[GFN1-xTB (tight binding)] hexagonal PtS4W [P-6m2, hexagonal]: conventional cell volume = 100.1 Å³, number of atoms in the cell = 6
[DFT-r2SCAN] Ba2Y2O5 [C2/m]: conventional cell volume (18 atoms) = 312.7 Å³, volume per atom = 17.37 Å³
[DFT-r2SCAN] rhombohedral AuScSe2 [R3m, rhombohedral]: conventional cell volume (hexagonal axes, Z = 3) = 282.2 Å³, volume per atom = 23.51 Å³
[GFN1-xTB (tight binding)] orthorhombic AlAsB3P3 [Pmm2, orthorhombic]: conventional cell volume (8 atoms) = 114.3 Å³
[MS2] tetragonal BiLi2NPb [P4mm, tetragonal]: conventional cell volume = 94.23 Å³, number of formula units Z = 1
[DFT-r2SCAN] cubic GeH6Sr [Fm-3m, cubic]: conventional cell volume (32 atoms) = 521.0 Å³
[r2SCAN+rVV10+SOC] hexagonal OPb [P6_3mc, hexagonal]: conventional cell volume = 167.0 Å³, number of atoms in the cell = 8
[PET-OMat-S (machine-learned potential)] t-LaO4V: conventional cell volume = 374.6 Å³, number of atoms in the cell = 24
[r2SCAN+rVV10] AmO2F2 [R-3m]: conventional cell volume (hexagonal axes) = 222.4 Å³, number of atoms in the cell = 15, volume per atom = 14.83 Å³
[DFT-PBEsol] D022 Al3Ti: conventional cell volume = 124.6 Å³, number of formula units Z = 2
[DFT (LDA)] cubic Be5Fe [F-43m, cubic]: conventional cell volume = 188.2 Å³, number of atoms in the cell = 24
[DFT-PBEsol] orthorhombic HgS3Zn2 [Imm2, orthorhombic]: conventional cell volume = 252.9 Å³, number of formula units Z = 2, volume per atom = 21.08 Å³
[DFT-r2SCAN] monoclinic Ge3W4 [C2/m, monoclinic]: conventional cell volume = 2920 Å³, number of atoms in the cell = 154
[DFT (LDA)] trigonal HgSe2Zn [P3m1, trigonal]: conventional cell volume (8 atoms) = 199.0 Å³
[r2SCANh] tetragonal Ag2MgSiTe4 [I-4, tetragonal]: conventional cell volume (Z = 2) = 499.2 Å³
[r2SCAN+rVV10] Mg2SeS [R-3m]: conventional cell volume (hexagonal axes) = 226.3 Å³, number of formula units Z = 3